Q: What does r2SCAN+rVV10 give for BaPdPtBi₂ [P2₁/m, #11]?
A: The reflectance at 450 nm is 37 %, the reflectance at 550 nm is 40 %, the reflectance at 633 nm is 50 % and the reflectance at 650 nm is 52 %.